Simulation summary

Task: estimate the r2SCAN with HSE06 band edges result for a Li-on-Ga antisite in K2LiGaF6 (Fm-3m, cubic) (at the chemical potential limit most favorable to the defect) (remark: further charges may be stable).
Answer: E_form at the VBM (q = -1) 3.27 eV and E_form at the VBM (q = -2) 7.52 eV

Q: What does r2SCAN+U give for La2NiGaO6 (P21/c)?
A: The Vzz(La) is -9.62 ×10²¹ V/m², the electric field gradient asymmetry η at the lanthanum nucleus is 0.27, the magnitude of CQ(La) is 47.9 MHz, the highest-frequency La NQR line is 10.2 MHz, the Vzz(Ni) is -3.89 ×10²¹ V/m² and the electric field gradient asymmetry η at the nickel nucleus is 0.03.

Q: What does r2SCAN+rVV10 give for Ta5N6(0001) (P63/mcm) on top of La2O3(0001) (P-3m1)?
A: The shortest interatomic distance across the interface is 1.93 angstrom and the interfacial dipole is 1.81 eV.

Q: What does DFT (r2SCAN) give for IrPd2Pt6 (C2/m, monoclinic)?
A: The spin polarization at EF is -3 %.

Q: What does r2SCAN with HSE06 band edges give for a S-on-O substitution in kappa-Al2O3 (on the 4a site, fractional coordinates 0.02, 0.82, 0.13) (remark: further charges may be stable)?
A: The number of unpaired electrons (q = +4) is 0.00, the number of unpaired electrons (q = +2) is 0.00, the number of unpaired electrons (q = +1) is 1 and the number of unpaired electrons (q = 0) is 0.00.

Task: estimate the PET-OMat-S (machine-learned potential) result for Mg2Cd2S3Te (Cmmm, orthorhombic).
Answer: lowest Γ-point phonon frequency excluding acoustic modes (imaginary reported as negative) -42.29 cm⁻¹

Task: estimate the DFT (r2SCAN) result for Rb2S2 (P-62m, hexagonal).
Answer: E_form -1.09 eV atom⁻¹

Q: What does r2SCAN+rVV10 give for amorphous Ge15P15Se35Te35 (remark: a learned potential made the glass)?
A: The vibrational specific heat (harmonic, T = 500 K) is 0.278 J g⁻¹ K⁻¹ and the vibrational specific heat (harmonic, T = 600 K) is 0.280 J g⁻¹ K⁻¹.

Task: estimate the r2SCAN with HSE06 band edges result for a K-on-Ba substitution in BaGeOF4 (Pbcm, orthorhombic) (remark: further charges may be stable).
Answer: ZPL energy for electron capture by the 0 charge state 4.55 eV, reorganization energy for electron capture by the q = 0 defect 1.61 eV, average phonon energy ⟨ħω⟩ for electron trapping at a defect of charge 0 53 meV, lower bound on the Huang–Rhys factor S for electron capture in charge state 0 30.5, classical barrier for nonradiative electron capture in the 0 charge state 1.33 eV and emission maximum assuming radiative electron capture by a center of charge 0 2.94 eV

Task: estimate the r2SCAN+rVV10 result for KNaCeCl6 (P-31c).
Answer: formation energy relative to the convex hull 11 meV per atom, cohesive energy per atom 3.86 eV atom⁻¹ and ρ_calc 2.50 g/cm3

Q: What does DFT (r2SCAN) give for BaGaAsO (P63mc, hexagonal) (calculated at 300 K)?
A: The lattice thermal conductivity (kL) is 6.3 W m⁻¹ K⁻¹, the κ_lat without phonon-isotope scattering is 6.3 W m⁻¹ K⁻¹, the lattice thermal conductivity at a crystallite size of 100 nm is 4.2 W m⁻¹ K⁻¹, the phonon thermal diffusivity is 3.9 mm²/s, the isochoric heat capacity Cv is 1.63 MJ/(m³ K) and the anharmonic phonon linewidth as a percentage of phonon frequency (weighted by heat capacity) is 1.1.

Task: estimate the r2SCAN0 result for rhombohedral BiFeO3 (R3c).
Answer: spin magnetic moment of Fe 4.01 Bohr magnetons
Experimentally, BiFeO3 (R3c) has an ordered moment of 3.75 μB (R3c, for Fe).

Q: What does r2SCAN+rVV10 with HSE06 band edges give for Sb vacancy in Ga4Sb3As (I-42m) (site 4d at 0 0.5 0.25, in the growth that favours it most)?
A: The E_form at the VBM (q = +3) is 3.08 eV, the E_form at the VBM (q = +2) is 2.97 eV, the E_form at the VBM (q = +1) is 2.31 eV, the E_form at the VBM (q = -1) is 2.71 eV, the E_form at the VBM (q = -2) is 3.64 eV and the E_form at the VBM (q = -3) is 4.59 eV.

Task: estimate the DFT (r2SCAN) result for Ti6Pd5Au (Cmmm, orthorhombic).
Answer: net spin moment 0.00 Bohr magnetons per atom

Q: What does DFT (r2SCAN) give for Pa3B2C4 (Immm, orthorhombic)?
A: The bandgap calculated with spin–orbit coupling (SOC) is 0.00 eV.

Q: What does DFT (r2SCAN) give for RhPd8Pt2 (C2/m, monoclinic)?
A: The E_form is 0.01 eV atom⁻¹.

Q: What does r2SCAN+U give for RbCuF3 (I4/mcm)?
A: The largest local spin moment inside an integration sphere is 0.78 Bohr magnetons and the total energy of the lowest non-AM ordering minus that of the lowest AM ordering is -5.7 meV per magnetic atom.

Task: estimate the r2SCAN+U result for V2O3F (Cmcm) (at 600 K).
Answer: median mean free path Λ of thermal energy carriers 15 nm, median group velocity of heat-carrying phonons 3.8 km s⁻¹ and median heat-carrier lifetime 3.7 ps

Task: estimate the DFT (r2SCAN) result for PuAmO3 (Pnma).
Answer: c-axis hole effective mass 11 m_e, hole effective mass along the b axis 16 m_e and hole effective mass along [100] 21 m_e

Q: What does r2SCAN+rVV10 give for BaLa2Se4 (Pnma, orthorhombic)?
A: The maximum phonon frequency is 209 cm⁻¹, the ωLO,max at Γ is 209 cm⁻¹, the mean vibrational frequency is 114 cm⁻¹, the Debye temperature θD from the average phonon frequency is 218 K, the widest phononic band gap is 0 cm⁻¹ and the ZPE is 21.2 meV per atom.

Q: What does hybrid DFT (HSE06) give for TaWPt6 (P-6m2, hexagonal)?
A: The E_form is -0.57 eV atom⁻¹.

Task: estimate the r2SCAN+rVV10 result for NaAgCdS2 (P3m1, trigonal).
Answer: cell volume per atom 21.2 Å3/atom

Q: What does r2SCAN+rVV10 give for C4HBr2NO2 (P21/c, monoclinic)?
A: The electron occupation of the 2p subshell per nitrogen atom is 3.9, the DOS-weighted average of E − E_VBM over occupied N 2p states is -6.11 eV, the electron occupation of the 4p subshell per bromine atom is 4.9 and the DOS-weighted average of E − E_VBM over occupied Br 4p states is -2.36 eV.

Q: What does DFT (PBEsol) give for Zr2S (Pnnm)?
A: The energy below which phonons contribute half of the electrical resistivity at 77 K is 17 meV.